{"compound": "triclinic C9H12O5", "space_group": "#2", "method": "r²SCAN+rVV10", "elastic constant (C45) [GPa]": 0.7, "elastic constant (C46) [GPa]": 0.8, "elastic constant (C56) [GPa]": 0.8}
{"compound": "orthorhombic LiO4PRb2", "space_group": "#36", "method": "DFT (r2SCAN)", "elastic constant (C11) [GPa]": 99.9, "elastic constant (C12) [GPa]": 22.1, "elastic constant (C13) [GPa]": 14.2, "elastic constant (C22) [GPa]": 59.1, "elastic constant (C23) [GPa]": 27.0, "elastic constant (C33) [GPa]": 73.9}
{"compound": "monoclinic Lu2Mo3O12", "space_group": "#15", "method": "DFT (r2SCAN)", "elastic constant (C11) [GPa]": 150, "elastic constant (C12) [GPa]": 32.1, "elastic constant (C13) [GPa]": 75.8, "elastic constant (C22) [GPa]": 135, "elastic constant (C23) [GPa]": 65.8, "elastic constant (C33) [GPa]": 147}
{"compound": "monoclinic Au2Ca3Sr2", "space_group": "#12", "method": "DFT (r2SCAN)", "elastic constant (C46) [GPa]": 0.6}
{"compound": "La4Ni2Sn5", "space_group": "C2/m", "method": "DFT (r2SCAN)", "elastic constant (C11) [GPa]": 99.6, "elastic constant (C12) [GPa]": 38.1, "elastic constant (C13) [GPa]": 47.2, "elastic constant (C22) [GPa]": 116, "elastic constant (C23) [GPa]": 57.5, "elastic constant (C33) [GPa]": 114}
{"compound": "hexagonal AlB8Mg3", "space_group": "#191", "method": "DFT (r2SCAN)", "elastic constant (C11) [GPa]": 501, "elastic constant (C12) [GPa]": 62.2, "elastic constant (C13) [GPa]": 13.9, "elastic constant (C33) [GPa]": 337, "elastic constant (C44) [GPa]": 65.2}
{"compound": "rhombohedral Bi2InO6Sc", "space_group": "#146", "method": "DFT (r2SCAN)", "elastic constant (C11) [GPa]": 176, "elastic constant (C12) [GPa]": 98.3, "elastic constant (C13) [GPa]": 37.4, "elastic constant (C33) [GPa]": 120, "elastic constant (C44) [GPa]": 35.6, "elastic constant (C14) [GPa]": 18.1}
{"compound": "monoclinic AsLa6S3Se2", "space_group": "#12", "method": "r²SCAN+rVV10", "elastic constant (C11) [GPa]": 184, "elastic constant (C12) [GPa]": 26.2, "elastic constant (C13) [GPa]": 31.8, "elastic constant (C22) [GPa]": 135, "elastic constant (C23) [GPa]": 81.3, "elastic constant (C33) [GPa]": 127}
{"compound": "Y2Mg3Au4", "space_group": "P-3m1", "method": "DFT (r2SCAN)", "elastic constant (C11) [GPa]": 130, "elastic constant (C12) [GPa]": 66.7, "elastic constant (C13) [GPa]": 64.8, "elastic constant (C33) [GPa]": 75.3, "elastic constant (C44) [GPa]": 23.1, "elastic constant (C14) [GPa]": 18.2}
{"compound": "monoclinic BaCu3Sb2", "space_group": "#12", "method": "DFT (r2SCAN)", "remark": "elastically unstable", "elastic constant (C11) [GPa]": 86.6, "elastic constant (C12) [GPa]": 42.8, "elastic constant (C13) [GPa]": 22.1, "elastic constant (C22) [GPa]": 105, "elastic constant (C23) [GPa]": 47.1, "elastic constant (C33) [GPa]": 55.3}
{"compound": "AlRuO4", "space_group": "P21/c", "method": "DFT (r2SCAN)", "elastic constant (C44) [GPa]": 168, "elastic constant (C55) [GPa]": 130, "elastic constant (C66) [GPa]": 184, "elastic constant (C15) [GPa]": 55.9, "elastic constant (C25) [GPa]": -33.7, "elastic constant (C35) [GPa]": 36.4}
{"compound": "rhombohedral In2O6TiZn", "space_group": "#146", "method": "DFT (r2SCAN)", "elastic constant (C15) [GPa]": 4.7}
{"compound": "triclinic F2MgMnO8P2V", "space_group": "#1", "method": "r²SCAN+U", "elastic constant (C44) [GPa]": 59.9, "elastic constant (C55) [GPa]": 46.0, "elastic constant (C66) [GPa]": 44.9, "elastic constant (C14) [GPa]": -5.5, "elastic constant (C15) [GPa]": -8.9, "elastic constant (C16) [GPa]": 0.7}
{"compound": "monoclinic F3Ir2O2", "space_group": "#15", "method": "DFT (r2SCAN)", "elastic constant (C11) [GPa]": 278, "elastic constant (C12) [GPa]": 109, "elastic constant (C13) [GPa]": 78.8, "elastic constant (C22) [GPa]": 199, "elastic constant (C23) [GPa]": 130, "elastic constant (C33) [GPa]": 191}
{"compound": "Sb2S6O21", "space_group": "P-1", "method": "r²SCAN+rVV10", "elastic constant (C44) [GPa]": 21.0, "elastic constant (C55) [GPa]": 19.1, "elastic constant (C66) [GPa]": 17.8, "elastic constant (C14) [GPa]": -3.9, "elastic constant (C15) [GPa]": -1.6, "elastic constant (C16) [GPa]": -0.4}
{"compound": "rhombohedral ordered PbZr0.5Ti0.5O3", "space_group": "#160", "method": "DFT (r2SCAN)", "elastic constant (C11) [GPa]": 240, "elastic constant (C12) [GPa]": 111, "elastic constant (C13) [GPa]": 70.8, "elastic constant (C33) [GPa]": 200, "elastic constant (C44) [GPa]": 16.9, "elastic constant (C14) [GPa]": 21.8}
{"compound": "rhombohedral Au4MgY3", "space_group": "#166", "method": "DFT (r2SCAN)", "elastic constant (C11) [GPa]": 126, "elastic constant (C12) [GPa]": 80.3, "elastic constant (C13) [GPa]": 60.7, "elastic constant (C33) [GPa]": 131, "elastic constant (C44) [GPa]": 19.8, "elastic constant (C14) [GPa]": 10.0}
{"compound": "RbPrHP3O10", "space_group": "P-1", "method": "DFT (r2SCAN)", "elastic constant (C44) [GPa]": 20.2, "elastic constant (C55) [GPa]": 24.9, "elastic constant (C66) [GPa]": 24.7, "elastic constant (C14) [GPa]": 4.7, "elastic constant (C15) [GPa]": -3.7, "elastic constant (C16) [GPa]": -3.4}
{"compound": "Zr3Cu4Si6", "space_group": "I4/mmm", "method": "DFT (r2SCAN)", "elastic constant (C11) [GPa]": 260, "elastic constant (C12) [GPa]": 81.9, "elastic constant (C13) [GPa]": 96.4, "elastic constant (C33) [GPa]": 208, "elastic constant (C44) [GPa]": 111, "elastic constant (C66) [GPa]": 109}
{"compound": "FePt6Al", "space_group": "P4/mmm", "method": "DFT (r2SCAN)", "elastic constant (C11) [GPa]": 342, "elastic constant (C12) [GPa]": 204, "elastic constant (C13) [GPa]": 202, "elastic constant (C33) [GPa]": 345, "elastic constant (C44) [GPa]": 115, "elastic constant (C66) [GPa]": 119}
{"compound": "AgHgSI", "space_group": "Pmma", "method": "r²SCAN+rVV10", "elastic constant (C11) [GPa]": 27.6, "elastic constant (C12) [GPa]": 28.5, "elastic constant (C13) [GPa]": 28.3, "elastic constant (C22) [GPa]": 51.2, "elastic constant (C23) [GPa]": 34.1, "elastic constant (C33) [GPa]": 47.2}
{"compound": "monoclinic BaCrO4Sr", "space_group": "#11", "method": "r²SCAN+U", "elastic constant (C46) [GPa]": -9.9}
{"compound": "K7TaAs4", "space_group": "Pmn21", "method": "r²SCAN+rVV10 and r²SCAN", "elastic constant (C44) [GPa]": 14.0, "elastic constant (C55) [GPa]": 12.6, "elastic constant (C66) [GPa]": 0.8}
{"compound": "triclinic Ba2Cu3F14Mg", "space_group": "#2", "method": "DFT (r2SCAN)", "elastic constant (C24) [GPa]": -2.5, "elastic constant (C25) [GPa]": -0.9, "elastic constant (C26) [GPa]": -6.4, "elastic constant (C34) [GPa]": 4.3, "elastic constant (C35) [GPa]": -4.8, "elastic constant (C36) [GPa]": -6.3}
{"compound": "Ca3Al2Si4", "space_group": "C2/m", "method": "DFT (r2SCAN)", "elastic constant (C44) [GPa]": 40.0, "elastic constant (C55) [GPa]": 45.1, "elastic constant (C66) [GPa]": 50.6, "elastic constant (C15) [GPa]": 4.8, "elastic constant (C25) [GPa]": -8.5, "elastic constant (C35) [GPa]": -3.5}
{"compound": "monoclinic Ag5F2", "space_group": "#12", "method": "DFT (r2SCAN)", "remark": "elastically unstable", "elastic constant (C44) [GPa]": 3.9, "elastic constant (C55) [GPa]": 24.7, "elastic constant (C66) [GPa]": 11.6, "elastic constant (C15) [GPa]": 15.7, "elastic constant (C25) [GPa]": 6.3, "elastic constant (C35) [GPa]": -18.8}
{"compound": "monoclinic Pb6S5", "space_group": "#12", "method": "r²SCAN+rVV10", "elastic constant (C11) [GPa]": 76.8, "elastic constant (C12) [GPa]": 23.9, "elastic constant (C13) [GPa]": 41.6, "elastic constant (C22) [GPa]": 75.4, "elastic constant (C23) [GPa]": 42.3, "elastic constant (C33) [GPa]": 64.4}
{"compound": "orthorhombic Ga2LaRu", "space_group": "#62", "method": "DFT (r2SCAN)", "elastic constant (C11) [GPa]": 177, "elastic constant (C12) [GPa]": 74.3, "elastic constant (C13) [GPa]": 82.7, "elastic constant (C22) [GPa]": 157, "elastic constant (C23) [GPa]": 76.6, "elastic constant (C33) [GPa]": 138}
{"compound": "monoclinic B2Na3O6Pr", "space_group": "#14", "method": "DFT (r2SCAN)", "elastic constant (C11) [GPa]": 168, "elastic constant (C12) [GPa]": 29.9, "elastic constant (C13) [GPa]": 39.9, "elastic constant (C22) [GPa]": 101, "elastic constant (C23) [GPa]": 54.0, "elastic constant (C33) [GPa]": 98.1}
{"compound": "monoclinic AsGeNSr2", "space_group": "#11", "method": "DFT (r2SCAN)", "elastic constant (C46) [GPa]": 5.7}
{"compound": "monoclinic Ca2O6RhSb", "space_group": "#14", "method": "DFT (r2SCAN)", "elastic constant (C11) [GPa]": 259, "elastic constant (C12) [GPa]": 151, "elastic constant (C13) [GPa]": 101, "elastic constant (C22) [GPa]": 291, "elastic constant (C23) [GPa]": 101, "elastic constant (C33) [GPa]": 314}
{"compound": "monoclinic Ba2GeP2", "space_group": "#14", "method": "r²SCAN+rVV10", "elastic constant (C46) [GPa]": -6.0}